Simulation summary

Calculations on Ru₂TaIn (space group No. 123) with r²SCAN yield a ΔE_hull of 93 meV atom⁻¹, a cohesive energy Ec of 6.08 eV/atom, a density of states at the Fermi energy of 0.09 per eV per atom, a γ_bare of 0.84 mJ/(mol K²), a density of 13.02 g cm⁻³ and a SOC-corrected formation energy of -0.344 eV/atom.
Calculations on CaPt₅Sb (space group No. 148) with r²SCAN yield a ΔE_hull of 30 meV atom⁻¹, a cohesive energy Ec of 5.31 eV/atom, a density of states at the Fermi energy of 0.74 per eV per atom, a γ_bare of 12.18 mJ/(mol K²), a density of 14.73 g cm⁻³ and a SOC-corrected formation energy of -0.554 eV/atom.
Calculations on EuCuScS₃ (space group No. 11) with r²SCAN yield a ΔE_hull of 10 meV atom⁻¹, a cohesive energy Ec of 5.00 eV/atom, a density of states at the Fermi energy of 0.29 per eV per atom, a γ_bare of 4.08 mJ/(mol K²) and a density of 4.89 g cm⁻³.
With r²SCAN, we obtain for BaRu₄Ge₄ (space group No. 87) a ΔE_hull of 78 meV atom⁻¹, a cohesive energy Ec of 5.09 eV/atom, a density of states at the Fermi energy of 0.31 per eV per atom, a γ_bare of 6.57 mJ/(mol K²) and a density of 8.35 g cm⁻³.
With r²SCAN, we obtain for Ca₃Au₂Al₇ (space group No. 166) a ΔE_hull of 41 meV atom⁻¹, a cohesive energy Ec of 3.67 eV/atom, a density of states at the Fermi energy of 0.38 per eV per atom, a γ_bare of 10.8 mJ/(mol K²), a density of 4.85 g cm⁻³ and a SOC-corrected formation energy of -0.491 eV/atom.
Calculations on CaAgGa (space group No. 12) with r²SCAN yield a ΔE_hull of 24 meV atom⁻¹, a cohesive energy Ec of 3.04 eV/atom, a density of states at the Fermi energy of 0.38 per eV per atom, a γ_bare of 2.73 mJ/(mol K²) and a density of 5.47 g cm⁻³.
Calculations on Ba₃ScIr₂O₉ (space group No. 164) with r²SCAN yield a ΔE_hull of 19 meV atom⁻¹, a cohesive energy Ec of 5.69 eV/atom, a density of states at the Fermi energy of 0.22 per eV per atom, a γ_bare of 7.8 mJ/(mol K²), a density of 8.18 g cm⁻³ and a SOC-corrected formation energy of -2.378 eV/atom.
With r²SCAN, we obtain for Ru₂RhAl₃ (space group No. 65) a ΔE_hull of 7 meV atom⁻¹, a cohesive energy Ec of 5.70 eV/atom, a density of states at the Fermi energy of 0.61 per eV per atom, a γ_bare of 8.70 mJ/(mol K²) and a density of 8.08 g cm⁻³.
With r²SCAN, we obtain for SrMg₃Ag₉ (space group No. 12) a ΔE_hull of 63 meV atom⁻¹, a cohesive energy Ec of 2.64 eV/atom, a density of states at the Fermi energy of 0.32 per eV per atom, a γ_bare of 9.8 mJ/(mol K²) and a density of 7.35 g cm⁻³.
Calculations on Ba2Pd5Ge4 (space group Fmmm) with r²SCAN yield a ΔE_hull of 54 meV atom⁻¹, a cohesive energy Ec of 4.30 eV/atom, a density of states at the Fermi energy of 0.48 per eV per atom, a γ_bare of 12.5 mJ/(mol K²) and a density of 7.74 g cm⁻³.
With r²SCAN, we obtain for Sc₂HfAlN (space group No. 123) a ΔE_hull of 63 meV atom⁻¹, a cohesive energy Ec of 5.64 eV/atom, a density of states at the Fermi energy of 0.49 per eV per atom, a γ_bare of 5.80 mJ/(mol K²), a density of 6.08 g cm⁻³ and a SOC-corrected formation energy of -1.084 eV/atom.
With r²SCAN, we obtain for Co₂Rh₄Ir₅ (space group No. 12) a ΔE_hull of 43 meV atom⁻¹, a cohesive energy Ec of 6.06 eV/atom, a density of states at the Fermi energy of 1.06 per eV per atom, a γ_bare of 27.4 mJ/(mol K²), a density of 16.61 g cm⁻³ and a SOC-corrected formation energy of 0.008 eV/atom.